Li4GeRuO6 [C2]; r2SCAN; energy separation between the spin-up and spin-down valence band maxima: 0.67 eV; opposite-spin conduction band edge above the CBM: 2.32 eV
Ra₂MoF₈ (radium molybdenum fluoride) [C2/m]; r2SCAN+U; energy separation between the spin-up and spin-down valence band maxima: 1.71 eV; opposite-spin conduction band edge above the CBM: 1.13 eV
C₁₂H₈CuN₈NiO₄ [C2/c]; r2SCAN+rVV10; energy separation between the spin-up and spin-down valence band maxima: 0.25 eV; opposite-spin conduction band edge above the CBM: 0.88 eV
CH₃EuO₇S [P4₃]; r2SCAN+rVV10; energy separation between the spin-up and spin-down valence band maxima: 0.15 eV; opposite-spin conduction band edge above the CBM: 3.92 eV